DFT results

Task: estimate the G0W0 from r2SCAN result for zinc hydride (I-42d).
Answer: lowest direct r2SCAN+G0W0 bandgap 6.62 eV and energy difference between the lowest direct and fundamental quasiparticle gaps (G₀W₀, r²SCAN starting point) 1.06 eV

Task: estimate the G0W0 from r2SCAN result for Zn2As2O7 (Fd-3m).
Answer: lowest direct r2SCAN+G0W0 bandgap 3.72 eV and energy difference between the lowest direct and fundamental quasiparticle gaps (G₀W₀, r²SCAN starting point) 0.38 eV

Q: What does G0W0 from r2SCAN give for Se$_{8}$S (C2) (start: r²SCAN)?
A: The lowest direct r2SCAN+G0W0 bandgap is 1.95 eV and the energy difference between the lowest direct and fundamental quasiparticle gaps (G₀W₀, r²SCAN starting point) is 0.15 eV.

Task: estimate the G0W0 from r2SCAN result for the actinium arsenide AcAs (Fm-3m) (start: r²SCAN).
Answer: lowest direct r2SCAN+G0W0 bandgap 0.71 eV and energy difference between the lowest direct and fundamental quasiparticle gaps (G₀W₀, r²SCAN starting point) 0.26 eV